Computed values

intermetallic Zr5Al3 (P63/mcm); PET-MAD corrected by r2SCAN, by thermodynamic integration; enthalpy of fusion from a DFT-corrected potential 148.8 kJ/mol; volume change on melting (DFT-corrected potential) 0.5 %; melting temperature 1648 K; vs observed: Zr5Al3 (phase not stated): melting point 1395 °C, or 1668 K (incongruent)
zirconium aluminum antimonide (Zr5AlSb3) (P63/mcm); PET-MAD corrected by r2SCAN, by thermodynamic integration; enthalpy of fusion from a DFT-corrected potential 244.8 kJ/mol; volume change on melting (DFT-corrected potential) 9.8 %; melting temperature 1884 K